Calculated properties

With DFT-PBEsol, we obtain for GeSc$_2$Te$_4$ (100) in I$\bar{4}$m2, No. 119 (d$_{slab}$ = 8.8 Å) a surface energy σ of 0.36 J/m^2.

With DFT (r2SCAN), we obtain for Y$_5$Pt$_2$Bi (001) in I4/mcm, No. 140 a surface energy σ of 0.78 J/m^2.

Calculations on Sc$_5$Te$_3$ (10$\bar{1}$0) in P6$_3$/mcm, No. 193 (Te-terminated, with Sc beneath) with DFT (r2SCAN) yield a surface energy σ of 0.62 J/m^2.

Calculations on NaLiMgSiS$_4$ (101) in Pc, No. 7 with r²SCAN+rVV10 yield a surface energy σ of 0.52 J/m^2.